- Sc₂La₂Sb₂P (I4/mmm): PET-OMat-S (machine-learned potential) cell volume 390.6 Å³, number of atoms in the cell 14, volume per atom 27.90 Å³
- GaZnGeN₃ (Pna2₁): DFT-HSE06 volume of the conventional unit cell (Z = 8) 545.3 Å³
- δ-yttrium dihydride (Fm3̄m): DFT-PBEsol cell volume 136.9 Å³, number of formula units Z 4
- ZrGdH₄ (P4/mmm): DFT-r2SCAN cell volume V (6 atoms) 63.36 Å³, volume per atom 10.56 Å³
- Ga₄ZrSc (Imm2): DFT-PBEsol volume of the conventional unit cell (Z = 2) 205.9 Å³
- TaMo3As4 (P-6m2): PET-MAD-S 1.6 (machine-learned potential) conventional cell volume 132.0 Å³, number of formula units Z 1
- tungsten oxytetrachloride (I4): r²SCAN+rVV10 volume of the conventional unit cell 277.1 Å³, number of atoms in the cell 12, volume per atom 23.09 Å³
- ZnHg₂Pd (Pmm2): DFT-PBEsol unit cell volume 69.63 Å³, number of atoms in the cell 4
- NiTiGe (P6̄m2): DFT-r2SCAN unit cell volume (3 atoms) 40.98 Å³
- Fe₂La₃Ge₇ (Cmmm): DFT-r2SCAN unit cell volume 496.1 Å³, number of atoms in the cell 24
- B₃AlN₄ (Cm): DFT-r2SCAN unit cell volume 118.3 Å³, number of formula units Z 2
- W₃CrC₂N₂ (P3m1): HISS+SOC cell volume V (Z = 1) 75.76 Å³
- NbTaN₂ (Pmm2): DFT-PBEsol conventional cell volume 42.51 Å³, number of formula units Z 1
- Ga₂AlMn₂ (Cmmm): DFT-PBE volume of the unit cell 143.1 Å³, number of atoms in the cell 10
- PtRu₂ (P6̄2m): DFT-PBEsol cell volume 83.28 Å³, number of atoms in the cell 6, volume per atom 13.88 Å³
- MoZr₉Sc₂N₁₂ (C2/m): DFT-PBEsol volume of the unit cell 552.0 Å³, number of atoms in the cell 48
- PtRh₂Mn (P4/mmm): DFT-r2SCAN volume of the conventional unit cell (Z = 1) 56.56 Å³
- platinum (Fm3̄m): DFT-PBEsol cell volume 60.07 Å³, number of atoms in the cell 4
- TaIr5 (P2/m): DFT-HSE06 unit cell volume (Z = 1) 86.92 Å³, volume per atom 14.49 Å³
- Al₂GaS₃ (C2/m): rev-vdW-DF2 unit-cell volume (24 atoms) 527.2 Å³
- Y6ScInN8 (C2/m): DFT-PBEsol cell volume (32 atoms) 438.2 Å³
- W₅Al₂ (R3̄m): DFT-PBEsol unit cell volume (hexagonal axes, Z = 3) 323.1 Å³, volume per atom 15.38 Å³
- AlInSc₃N₅ (R3m): PET-OMat-S (machine-learned potential) cell volume V (hexagonal axes, 30 atoms) 336.4 Å³
- Cr₂MoB₄ (Immm): DFT-r2SCAN unit cell volume 122.1 Å³, number of atoms in the cell 14